DFT results

monoclinic Pb8S2Te5Se (P2/m, no. 10) by hybrid DFT (HSE06) -> unit cell volume 507.7 Å³, number of formula units Z 1, volume per atom 31.73 Å³
full-Heusler Ru2HfSn by vdW-DF3-opt2 -> volume of the conventional unit cell (16 atoms) 262.2 Å³, volume per atom 16.39 Å³
cubic SrCaCu2 (Fm-3m, no. 225) by r²SCAN+SOC -> volume of the conventional unit cell 388.2 Å³, number of formula units Z 4
rhombohedral Ta3V3RhNi (R3, no. 146) by PET-OMat-S (machine-learned potential) -> volume of the unit cell (hexagonal axes) 360.4 Å³, number of atoms in the cell 24
orthorhombic MgTi2O4 (Cmcm, no. 63) by SevenNet-l3i5 (machine-learned potential) -> cell volume (Z = 4) 280.1 Å³
orthorhombic InSBr (Pmmn, no. 59) by hybrid DFT (HSE06) -> unit cell volume (6 atoms) 183.5 Å³
Co4InAlB4 (Cmmm) by DFT (r2SCAN) -> volume of the conventional unit cell 191.3 Å³, number of formula units Z 2
orthorhombic NbWSbP (Imm2, no. 44) by PET-OMat-S (machine-learned potential) -> unit cell volume (Z = 2) 145.0 Å³
rhombohedral KCN (R-3m, no. 166) by hybrid DFT (HSE06) -> cell volume V (hexagonal axes, 18 atoms) 359.8 Å³, volume per atom 19.99 Å³
monoclinic NbOI2 (C2, no. 5) by DFT (LDA) (remark: doubtful) -> unit cell volume (Z = 4) 412.8 Å³
orthorhombic Bi2MoO6 (Cmce, no. 64) by r²SCAN+rVV10 -> volume of the unit cell (36 atoms) 473.8 Å³
tetragonal HfTiV2Ge2 (I4mm, no. 107) by r²SCAN+rVV10 -> unit cell volume 187.5 Å³, number of formula units Z 2
tetragonal Ag4Cu (I4/m, no. 87) by DFT-PBEsol -> unit cell volume (10 atoms) 156.6 Å³
Rb2TlAlF6 (F-43m) by hybrid DFT (HSE06) -> unit cell volume 716.0 Å³, number of atoms in the cell 40
cubic V7Ir (Im-3m, no. 229) by hybrid DFT (HSE06) -> volume of the conventional unit cell 208.0 Å³, number of atoms in the cell 16
orthorhombic NiPt (Amm2, no. 38) by DFT (r2SCAN) -> volume of the unit cell 159.2 Å³, number of formula units Z 6, volume per atom 13.26 Å³